La2Mn3IrSi4 [P-4m2] | r²SCAN | unit cell volume 181.9 Å³ | number of formula units Z 1
Mg2HfIn [#123] | SOGGA11 | unit cell volume (4 atoms) 90.01 Å³
Pd2PtAg [#47] | rev-vdW-DF2 | unit cell volume (4 atoms) 62.24 Å³ | volume per atom 15.56 Å³
MgZn2Se2Te [#156] | SevenNet-l3i5 (machine-learned potential) | unit cell volume 322.0 Å³ | number of atoms in the cell 12 | volume per atom 26.84 Å³
Nb2SnReSe8 [#8] | r²SCAN+rVV10 | unit cell volume 546.7 Å³ | number of formula units Z 2 | volume per atom 22.78 Å³
YPt2 [Fd-3m] | PBE | unit cell volume 454.7 Å³ | number of formula units Z 8
LaSbO4 [I41/a] | rMS-RPBEl | unit cell volume (Z = 4) 354.2 Å³
Ag6HgS7 [R3] | r²SCAN | unit cell volume (hexagonal axes) 932.0 Å³ | number of formula units Z 3
weberite-type Ca2Sb2O7 | r²SCAN+U | unit cell volume 559.7 Å³ | number of formula units Z 4
RbNaAu2SeS [#38] | PBE0 | unit cell volume 365.0 Å³ | number of formula units Z 2
Cs2La2PaS6 [C2/m] | r²SCAN+rVV10 | unit cell volume 751.5 Å³ | number of formula units Z 2 | volume per atom 34.16 Å³
CaV2O5 [#63] | PBEsol | unit cell volume 454.3 Å³ | number of atoms in the cell 32
Be2MoI2Cl5 [#7] | r²SCAN+U | unit cell volume 604.4 Å³ | number of atoms in the cell 20
C15 Pt2La [#227] | PBE | unit cell volume 483.6 Å³ | number of formula units Z 8 | volume per atom 20.15 Å³
Sc2CI2 [#164] | SevenNet-l3i5+D3(BJ) (machine-learned potential) | unit cell volume 111.1 Å³ | number of formula units Z 1
SrPb2Zr2Nb2O12 [#166] | PBE | unit cell volume (hexagonal axes) 827.2 Å³ | number of atoms in the cell 57
LaRh4In6 [#121] | PBEsol | unit cell volume (Z = 2) 466.6 Å³
BeCd4Se2Te3 [#8] | PBEsol | unit cell volume (Z = 2) 575.5 Å³
AuIn2Sn [#166] | PBEsol | unit cell volume (hexagonal axes) 611.0 Å³ | number of atoms in the cell 24
LaZrCo2Ge2 [#164] | r²SCAN | unit cell volume 110.4 Å³ | number of formula units Z 1 | volume per atom 18.40 Å³
Sr2Ni2Si5Ge [#38] | BEEF-vdW | unit cell volume 354.2 Å³ | number of atoms in the cell 20 | volume per atom 17.71 Å³
double perovskite Ba2MgWO6 | rVV10 | unit cell volume 548.8 Å³ | number of formula units Z 4
Mg2BN2Cl [C2/c] | PET-MAD-S 1.6 (machine-learned potential) | unit cell volume (24 atoms) 356.9 Å³
La2Rh3Ge [#166] | HSE06 | unit cell volume (hexagonal axes) 339.1 Å³ | number of atoms in the cell 18